Simulation summary

## CsCl-type RuSi (Pm-3m)
DFT-LDA results
unit cell volume (2 atoms): 24.43 Å³
volume per atom: 12.21 Å³

## orthorhombic NiTeO3 (Pnma)
HSE06 hybrid DFT results
volume of the unit cell: 233.2 Å³
number of atoms in the cell: 20

## hexagonal HfMoN2 (P-6)
PW91 results
unit cell volume (12 atoms): 141.1 Å³

## tetragonal AgCuHgZrS4 (I-4)
DFT (PBEsol) results
cell volume V (16 atoms): 355.8 Å³
volume per atom: 22.24 Å³

## orthorhombic Cs2CrO4 (Cmc2_1)
r2SCAN meta-GGA results
cell volume V (28 atoms): 605.9 Å³

## trigonal NbPt3S8 (P-3m1)
r2SCAN+rVV10 results
cell volume (12 atoms): 235.4 Å³

## tetragonal FePtPd6 (P4/mmm)
SevenNet-l3i5 (machine-learned potential) results
unit cell volume (8 atoms): 120.0 Å³
volume per atom: 15.01 Å³

## trigonal Na2SrO2 (P-3m1)
r2SCAN+D3(BJ)-ATM results
unit-cell volume: 74.25 Å³
number of formula units Z: 1

## rock-salt NaCl (Fm-3m)
DFT (PBEsol) results
unit cell volume (Z = 4): 175.2 Å³

## geversite (PtSb2)
SevenNet-l3i5 (machine-learned potential) results
cell volume: 281.2 Å³
number of atoms in the cell: 12

## triclinic Sr15Ni16VO48 (P1)
r2SCAN+U results
conventional cell volume: 971.2 Å³
number of atoms in the cell: 80

## tetragonal BeCd4Se5 (I-4)
PET-OMAD-S (machine-learned potential) results
unit cell volume (Z = 2): 507.3 Å³

## ScAlN2 (Cm)
DFT (PBEsol) results
volume of the unit cell (24 atoms): 234.7 Å³

## tetragonal Mn2FeIr2CoAl2 (P-4m2)
HISS results
cell volume V (8 atoms): 110.2 Å³

## orthorhombic Co2C (Pbcn)
DFT-LDA results
conventional cell volume (Z = 4): 103.0 Å³
volume per atom: 8.587 Å³

## orthorhombic AgIrCu2Al2 (Fmm2)
DFT (PBEsol) results
volume of the conventional unit cell: 347.8 Å³
number of atoms in the cell: 24
volume per atom: 14.49 Å³